{"compound": "Rb2UO2Cl4·2H2O", "space_group": "P-1", "method": "DFT-r2SCAN", "average on-site force constant of Rb [N/m]": 31, "average on-site force constant of U [N/m]": 714, "average on-site force constant of O [N/m]": 413, "average on-site force constant of H [N/m]": 286, "average on-site force constant of Cl [N/m]": 53}
{"compound": "B1 LiF(100)/orthorhombic SrHfO3(001) interface, coincidence cell 2", "method": "r2SCAN+rVV10", "W_sep [J/m^2]": 0.550, "shortest nearest-neighbour distance across the interface [angstrom]": 1.81, "interfacial dipole energy [eV]": -1.43}
{"compound": "Sc4Te3Se", "space_group": "Cmmm", "method": "PET-MAD-S 1.6 (machine-learned potential)", "volume per atom [Å³ per atom]": 24}
{"compound": "SmV2O6(IO3)", "space_group": "Pbcm", "method": "DFT-r2SCAN", "remark": "4f levels left out", "E above hull [meV atom⁻¹]": 6, "density [g/cm^3]": 4.84, "formation energy E_f calculated with spin–orbit coupling (SOC) [eV/atom]": -2.239}
{"compound": "calcium selenide (Ca6Se5)", "space_group": "C2/m", "method": "r2SCAN+rVV10", "number of electrons per f.u. not assigned to any atom": 0.91}
{"compound": "Ba2Mn2S5", "space_group": "C2/m", "method": "DFT-r2SCAN", "electron band mass [m₀]": 2.10}
{"compound": "lutetium gallium oxide (Lu3GaO6)", "space_group": "R-3", "method": "DFT-r2SCAN", "magnetic moment per atom [Bohr magnetons per atom]": 0.0}
{"compound": "rubidium silver plutonium bromide (Rb2AgPuBr6)", "space_group": "P21/c", "method": "r2SCAN+U", "mean Bader charge on rubidium atoms [e]": 0.87, "mean Bader charge on silver atoms [e]": 0.57, "mean Bader charge on plutonium atoms [e]": 1.92, "mean Bader charge on bromine atoms [e]": -0.70}
{"compound": "CaSeO4", "space_group": "I41/a", "system": "F on O's site", "method": "DFT-HSE06", "(+1/0) defect level above the top of the valence band [eV]": 2.65, "(+1/0) defect level below the bottom of the conduction band [eV]": 3.13, "(0/−1) defect level above the top of the valence band [eV]": 2.75, "(0/−1) defect level below the bottom of the conduction band [eV]": 3.02}
{"compound": "Co2Ni2Ir intermetallic", "space_group": "C2/m", "method": "DFT-r2SCAN", "Drude plasma frequency [eV]": 5.05, "root-mean-square Fermi velocity [×10⁵ m/s]": 3.76, "figure of merit ρ_0λ [×10⁻¹⁶ Ω m²]": 8.88, "minimum plasma frequency [eV]": 4.87, "maximum plasma frequency [eV]": 5.14, "product of bulk resistivity and mean free path (ρ_0λ) along the optimal axis [×10⁻¹⁶ Ω m²]": 7.83}
{"compound": "LaCeSiCl2", "space_group": "P3m1", "method": "r2SCAN+rVV10 shifted to the HSE06 gap", "calculated energy difference ΔE (absorption onset minus band gap) [eV]": 0.19, "optical absorption edge at 10 μm⁻¹ (direct transitions only) [eV]": 1.22, "direct absorption coefficient at 589 nm [per μm]": 27, "ideal solar cell efficiency for a 0.5 μm thick absorber with direct absorption only [%]": 19.0}
{"compound": "Mg3MnNi2", "space_group": "Fd-3m", "method": "DFT-r2SCAN", "volume per atom [Å³ per atom]": 16}